At the DFT-r2SCAN level, La2FePt3Si4 in P-4m2, #115 shows a sizes of spin moments (with spin-orbit coupling, Fe) of 2.67 μB.
According to DFT-r2SCAN, ScPd4Pt in Cmmm, #65 has an electrons per atom (filled shells, Sc 3d) of 1.7, a band centre from the Fermi level (filled shells, Sc 3d) of -2.83 eV, an electrons per atom (filled shells, Pd 4d) of 9.3, a band centre from the Fermi level (filled shells, Pd 4d) of -2.64 eV, an electrons per atom (filled shells, Pt 5d) of 9.0 and a band centre from the Fermi level (filled shells, Pt 5d) of -3.16 eV.
According to HISS+SOC, OsOI2 in Immm, #71 has a density of states within about 0.2 eV of the Fermi level of 0.269 states/eV per atom and a mean Fermi velocity of 7.100 10⁵ m/s.
At the DFT-r2SCAN level, UIr2Zn20 in Fd-3m, #227 shows an electrons per atom (filled shells, U 6d) of 4.6, a band centre from the Fermi level (filled shells, U 6d) of -2.51 eV, an electrons per atom (filled shells, U 5f) of 3.0, a band centre from the Fermi level (filled shells, U 5f) of -0.56 eV, an electrons per atom (filled shells, Ir 5d) of 8.6 and a band centre from the Fermi level (filled shells, Ir 5d) of -3.30 eV.
At the DFT-r2SCAN level, ZrTaCu in P4/nmm, #129 shows a volume of 17.5 Å³ per atom.
According to r2SCAN with spin–orbit coupling, electrons in ScGaO3 in P63/mmc, #194 has a Seebeck coefficient at 600 K (doping 1e+18 per cm³) of -464 μV/K, a Seebeck coefficient at 600 K (doping 1e+19 per cm³) of -270 μV/K and a Seebeck coefficient at 600 K (doping 1e+20 per cm³) of -111 μV/K.
According to DFT-r2SCAN, Tl2PbTeO8 in P2/m, #10 has a formation energy of -0.90 eV per atom.
At the DFT-HSE06 level, ScSbNi2O6 in R3, #146 (-1.5% biaxial strain in the (11-20) plane, other dimensions held) (remark: not the ground state) shows a computed band gap of 4.33 eV.
At the r2SCAN+rVV10 with HSE06 band edges level, I-42d AgGaS2(101) on top of Fd-3m MgAl2O4(100) shows a valence offset (film less substrate) of 2.69 eV and a conduction offset (film less substrate) of -2.31 eV.
According to r2SCAN with HSE06 band edges, fischesserite Ag3AuSe2 (remark: only lower bounds) has a p type limit above valence band of -0.05 eV and a n type limit below conduction band of 0.12 eV.
At the DFT-PBEsol level, Ba2Cu3AgO4 in C2/m (+2% uniaxial strain along [010], other dimensions held) shows a lowest optical phonon at the zone centre (negative if imaginary) of 30.31 cm⁻¹, a mean electronic relative permittivity of 6.178 and a long-wavelength refractive index (mean over directions) of 2.486.
According to DFT-r2SCAN, CaPt2Zn2 in I4/mmm has a colour CIELAB (L*) of 83, a colour CIELAB (a*) of 0.00, a colour CIELAB (b*) of 4 and a colour CIELAB (C*) of 4.
According to r2SCAN+rVV10, SbTe2 in P-3m1, #164 (no spin) has a density of 6.56 g/cm³, a cohesive energy of 2.64 eV/atom and a states at Fermi level of 0.678 per eV per atom.
According to r2SCAN shifted to the HSE06 gap, Cs3CuCd2F9 in C2/m, #12 has an onset of direct absorption at 1 per μm of 5.00 eV, a computed onset above band gap of 0.95 eV, an onset of direct absorption at 10 per μm of 6.33 eV, a direct absorption at 589 nm of 0.00 per μm and an efficiency of an ideal solar cell 0.5 μm thick by direct absorption of 0.0 %.
At the DFT-r2SCAN level, calcite CaCO3 in R-3c, #167 (at 300 K) shows an isochoric heat capacity of 2.15 MJ/(m³ K) and a cubic forces at classical thermal displacements percent of harmonic of 14.
At the DFT-r2SCAN level, Sc3AuGa2 in P4/mmm shows a shear modulus of 37.9 GPa, a Young's modulus of 100 GPa, a Poisson ratio of 0.32, a density of 6.88 g/cm³, a hydrostatic bulk modulus of 92.7 GPa and a universal anisotropy index of 1.8.
At the DFT-r2SCAN level, Y2ZrCu in P4/mmm shows a permittivity at 633 nm (ε1) of -5.4 and a permittivity at 633 nm (ε2) of 19.
At the DFT-r2SCAN level, Ti3Co2Ga3 in P-62m, #189 shows a magnetic moment of 0.00 μB per atom.
At the DFT-r2SCAN level, Sr5In4Sn in P4/mmm, #123 shows a states at the Fermi level per eV per atom of its element (Sr 4d) of 0.34, a states at the Fermi level per eV per atom of its element (In 5s) of 0.049, a states at the Fermi level per eV per atom of its element (In 5p) of 0.56, a states at the Fermi level per eV per atom of its element (Sn 5s) of 0.047 and a states at the Fermi level per eV per atom of its element (Sn 5p) of 0.65.
According to DFT-r2SCAN, Ge incorporated on the Al sublattice (Ge_Al) (next to 6 Ag, 7 Al and 1 Y) in YAg5Al7 in C2, #5 (1 in 14) has a lattice constant a of 10.81 Å, a lattice constant b of 8.902 Å, a lattice constant c of 5.508 Å, a mean distance from the doped site to its 14 nearest neighbours of 3.086 Å and a change in volume per atom of 0.485 %.
According to DFT-r2SCAN, Rb2GeTe3O12 in R-3m, #166 has an electrons per atom (filled shells, Rb 4p) of 6.0, a band centre from the valence band top (filled shells, Rb 4p) of -8.33 eV, an electrons per atom (filled shells, Ge 4s) of 0.5, a band centre from the valence band top (filled shells, Ge 4s) of -8.11 eV, an electrons per atom (filled shells, Ge 4p) of 1.0 and a band centre from the valence band top (filled shells, Ge 4p) of -5.09 eV.
At the r2SCAN+rVV10 level, Pnnm RuSb2(110) on top of F-43m TiPtSn(110) shows a work of separation of 1.90 J/m², a shortest distance across of 2.54 Å and an interface dipole of -0.08 eV.
According to r2SCAN+rVV10, BaZnMnSe3 in Cmcm has an electrons per atom (filled shells, Ba 5p) of 6.0, a band centre from the valence band top (filled shells, Ba 5p) of -13.07 eV, an electrons per atom (filled shells, Zn 3d) of 10, a band centre from the valence band top (filled shells, Zn 3d) of -7.06 eV, an electrons per atom (filled shells, Mn 3d) of 5.3 and a band centre from the valence band top (filled shells, Mn 3d) of -2.90 eV.
According to r2SCAN+rVV10, AgV2F12 in P-1 has a shear modulus of 10.3 GPa, a Young's modulus of 26.7 GPa, a Poisson ratio of 0.30, a density of 3.79 g/cm³, a hydrostatic bulk modulus of 21.7 GPa and a universal anisotropy index of 2.2.